Computed values

PBEsol gives GaIn<sub>2</sub>As<sub>2</sub>Sb (C2/m) a volume of the conventional unit cell (12 atoms) of 273.6 Å³ and a volume per atom of 22.80 Å³.

r²SCAN+rVV10 predicts that Tl3AgTe2 (P21/c) has a volume of the unit cell (Z = 4) of 733.4 Å³.

MACE-MPA-0 (machine-learned potential) predicts that Sr2GeS4 (P21/m) has a cell volume V (Z = 2) of 365.1 Å³ and a volume per atom of 26.08 Å³.

PBE gives Cr<sub>3</sub>BGe (I4/mcm) a unit-cell volume of 241.0 Å³, a number of formula units Z of 4 and a volume per atom of 12.05 Å³.

r²SCAN+rVV10 predicts that NaGaGeSi2As2 (#160) has a volume of the unit cell (hexagonal axes, Z = 3) of 484.3 Å³.

PBEsol predicts that NiCoSi<sub>4</sub> (C2/m) has a volume of the conventional unit cell (Z = 4) of 303.4 Å³.

HSE06 predicts that MoNb<sub>4</sub> (I4/m) has a volume of the conventional unit cell (Z = 2) of 173.1 Å³ and a volume per atom of 17.31 Å³.

r²SCAN gives SnInCu<sub>4</sub>Mn<sub>2</sub> (R-3m) a cell volume (hexagonal axes) of 354.5 Å³ and a number of atoms in the cell of 24.

PBEsol predicts that Y3LuZn4P4O4 (Pm) has a unit cell volume (16 atoms) of 254.2 Å³.

HSE06 gives Ba2TiFeO6 (Fm-3m) a unit cell volume (Z = 4) of 499.4 Å³.

r²SCAN gives HgCd<sub>3</sub>S<sub>2</sub>Se<sub>2</sub> (R3m) a cell volume (hexagonal axes) of 656.8 Å³, a number of formula units Z of 3 and a volume per atom of 27.37 Å³.

HSE06+D3(BJ) predicts that Pt<sub>2</sub>TiS<sub>3</sub>Se<sub>3</sub> (P3m1) has a cell volume V (Z = 1) of 168.8 Å³.

PBEsol predicts that InAuTeSe (R3m) has a volume of the conventional unit cell (hexagonal axes, Z = 3) of 284.9 Å³.

r²SCAN+U+rVV10 predicts that TiScMnO<sub>4</sub> (C2/c) has a cell volume V of 333.2 Å³, a number of formula units Z of 4 and a volume per atom of 11.90 Å³.

LDA predicts that ZrSiO<sub>4</sub> (zirconium silicate) (F-43m) has a unit-cell volume of 548.8 Å³, a number of atoms in the cell of 24 and a volume per atom of 22.87 Å³.

r²SCAN+rVV10 predicts that Nb<sub>5</sub>SiSb<sub>2</sub> (I4/mcm) has a cell volume of 571.5 Å³ and a number of atoms in the cell of 32.

MACE-MPA-0+D3(BJ) (machine-learned potential) gives Al<sub>4</sub>TeSe<sub>2</sub>S (P3m1) a conventional cell volume (8 atoms) of 200.7 Å³.

HSE06 predicts that CuBaPS<sub>4</sub> (I-4) has a volume of the conventional unit cell of 375.9 Å³ and a number of formula units Z of 2.

rev-vdW-DF2 gives trigonal GST-147 a unit cell volume (12 atoms) of 379.9 Å³ and a volume per atom of 31.66 Å³.

r²SCAN+rVV10 gives TiHf<sub>2</sub>I<sub>6</sub> (R-3m) a volume of the conventional unit cell (hexagonal axes, 27 atoms) of 822.1 Å³.

PET-OMat-S+D3(BJ) (machine-learned potential) gives AuK<sub>3</sub>Ge<sub>4</sub> (Pmmn) a volume of the conventional unit cell of 467.6 Å³ and a number of atoms in the cell of 16.

r²SCAN predicts that Zr2VCrGe2 (Immm) (remark: doubtful: the cells may be in different spin or electronic states, so their differences needn't come from the stated change) has a unit cell volume (Z = 2) of 206.4 Å³.

r²SCAN gives Ga<sub>3</sub>AsSbP (Cm) a unit cell volume (Z = 4) of 569.3 Å³.

PBE gives Mg<sub>2</sub>Ba (P6<sub>3</sub>/mmc) a unit cell volume (Z = 4) of 405.6 Å³.

r²SCAN gives IrSnTe (P2<sub>1</sub>) a volume of the conventional unit cell (12 atoms) of 272.8 Å³.

PBEsol gives HfCu<sub>2</sub>Ba<sub>2</sub>SeS<sub>4</sub> (C2/m) a cell volume of 440.3 Å³ and a number of atoms in the cell of 20.

SevenNet-0 (machine-learned potential) gives Sn<sub>3</sub>VS<sub>7</sub>Te (R3m) a unit cell volume (hexagonal axes, 36 atoms) of 872.1 Å³.

PBEsol gives PbRu2O6 (P-31m) a unit-cell volume of 118.7 Å³, a number of formula units Z of 1 and a volume per atom of 13.19 Å³.

r²SCAN predicts that C15 Al<sub>2</sub>Ca has a unit cell volume (Z = 8) of 510.5 Å³.

PBEsol predicts that Al<sub>4</sub>PtRh<sub>3</sub> (Pmmm) has a volume of the unit cell of 107.5 Å³, a number of atoms in the cell of 8 and a volume per atom of 13.44 Å³.

r²SCAN predicts that Ag2MgSnSe4 (P-42m) has a unit-cell volume of 219.0 Å³, a number of formula units Z of 1 and a volume per atom of 27.38 Å³.

r²SCAN+rVV10 gives Cs2KSb (P63/mmc) a volume of the unit cell of 394.1 Å³ and a number of formula units Z of 2.